DFT results

r²SCAN with spin-orbit coupling gives zincblende InP a r2SCAN+SOC band gap of 1.00 eV and a topological gap Δ<sub>topo</sub> at the r2SCAN level of 0.00 eV. r²SCAN with spin-orbit coupling gives Na<sub>3</sub>N (P6/mmm) a r2SCAN+SOC band gap of 0.00 eV and a topological gap Δ<sub>topo</sub> at the r2SCAN level of 0.00 eV.